At the r²SCAN level, CaMoO6RaSr (space group F-43m, cubic) shows a shortest Mo–O bond length of 1.92 angstrom, a shortest Ca–O bond length of 2.27 angstrom, a shortest Ra–O bond length of 2.97 angstrom and a shortest Sr–O bond length of 2.97 angstrom.